When TiGeSi2O8 in Immm (+0.8% biaxial strain in the (001) plane) is calculated with r²SCAN, the longest Ge–neighbour distance in the first coordination sphere is 1.947 Å and the out-of-plane strain ε_⊥ for the (001) orientation is -0.185 %. We ran r²SCAN on orthorhombic Co4Ge4Zr3 in Immm and found that its longest Ge–neighbour distance in the first coordination sphere is 2.863 Å.